Simulation summary

Sc3Co in P2_12_12_1, orthorhombic by r2SCAN meta-GGA → mean spins within spheres (Co) 0.35 μB